Simulation summary

YRh (space group #63) by r2SCAN => energy above the convex hull 66 meV/atom, E_coh 5.59 eV atom⁻¹, density of states at the Fermi level 0.18 per eV per atom, band-structure Sommerfeld coefficient γ_band 0.84 mJ/(mol K²), mass per unit volume 7.57 g/cm³
Y3Ni2Ge4 (space group #12) by r2SCAN => energy above the convex hull 6 meV/atom, E_coh 4.96 eV atom⁻¹, density of states at the Fermi level 0.44 per eV per atom, band-structure Sommerfeld coefficient γ_band 9.27 mJ/(mol K²), mass per unit volume 6.64 g/cm³
CuZn4Ga (space group #140) by r2SCAN => energy above the convex hull 60 meV/atom, E_coh 2.10 eV atom⁻¹, density of states at the Fermi level 0.27 per eV per atom, band-structure Sommerfeld coefficient γ_band 3.78 mJ/(mol K²), mass per unit volume 7.29 g/cm³
Sc2PdPt3Si4 (space group #115) by r2SCAN => energy above the convex hull 23 meV/atom, E_coh 5.78 eV atom⁻¹, density of states at the Fermi level 0.48 per eV per atom, band-structure Sommerfeld coefficient γ_band 11.4 mJ/(mol K²), mass per unit volume 9.14 g/cm³, ΔHf (incl. SOC) -0.985 eV atom⁻¹
La2RhPtGe4 (space group #38) by r2SCAN => energy above the convex hull 0.0 meV/atom, E_coh 5.29 eV atom⁻¹, density of states at the Fermi level 0.43 per eV per atom, band-structure Sommerfeld coefficient γ_band 8.16 mJ/(mol K²), mass per unit volume 8.60 g/cm³, ΔHf (incl. SOC) -0.971 eV atom⁻¹
Sr2Cu5Al5 (space group #47) by r2SCAN => energy above the convex hull 48 meV/atom, E_coh 3.69 eV atom⁻¹, density of states at the Fermi level 0.39 per eV per atom, band-structure Sommerfeld coefficient γ_band 10.9 mJ/(mol K²), mass per unit volume 4.96 g/cm³
Ca2Au5Ga2 (space group #123) by r2SCAN => energy above the convex hull 60 meV/atom, E_coh 3.58 eV atom⁻¹, density of states at the Fermi level 0.32 per eV per atom, band-structure Sommerfeld coefficient γ_band 6.75 mJ/(mol K²), mass per unit volume 11.08 g/cm³, ΔHf (incl. SOC) -0.589 eV atom⁻¹
Zr2Fe3Co (space group #166) by r2SCAN => energy above the convex hull 24 meV/atom, E_coh 5.22 eV atom⁻¹, density of states at the Fermi level 0.70 per eV per atom, band-structure Sommerfeld coefficient γ_band 9.84 mJ/(mol K²), mass per unit volume 7.66 g/cm³
Ni2PtZn (space group #119) by r2SCAN => energy above the convex hull 55 meV/atom, E_coh 4.38 eV atom⁻¹, density of states at the Fermi level 0.67 per eV per atom, band-structure Sommerfeld coefficient γ_band 6.28 mJ/(mol K²), mass per unit volume 12.62 g/cm³, ΔHf (incl. SOC) -0.253 eV atom⁻¹
MnFe4IrSi2 (space group #115) by r2SCAN => energy above the convex hull 100 meV/atom, E_coh 5.07 eV atom⁻¹, density of states at the Fermi level 0.46 per eV per atom, band-structure Sommerfeld coefficient γ_band 8.72 mJ/(mol K²), mass per unit volume 9.24 g/cm³, ΔHf (incl. SOC) -0.278 eV atom⁻¹
SrIr2As2 (space group I4/mmm) by r2SCAN => energy above the convex hull 123 meV/atom, E_coh 4.96 eV atom⁻¹, density of states at the Fermi level 0.35 per eV per atom, band-structure Sommerfeld coefficient γ_band 4.10 mJ/(mol K²), mass per unit volume 10.65 g/cm³, ΔHf (incl. SOC) -0.593 eV atom⁻¹
MgCu4Ag (space group F-43m) by r2SCAN => energy above the convex hull 14 meV/atom, E_coh 3.42 eV atom⁻¹, density of states at the Fermi level 0.32 per eV per atom, band-structure Sommerfeld coefficient γ_band 4.50 mJ/(mol K²), mass per unit volume 7.81 g/cm³